formula; symmetry; method; remark; total spin moment per formula unit [μB]
SrCo₄C (strontium cobalt carbide); Pnma, #62; PBE; another spin order may be lower; 3.61